Within r²SCAN, from the elastic constants, karrooite (MgTi2O5) (Cmcm) is found to have a longitudinal sound velocity vl (polycrystalline average) of 8.82 km s⁻¹, a vt (polycrystal) of 4.67 km s⁻¹ and a ΘD (elastic) of 690 K.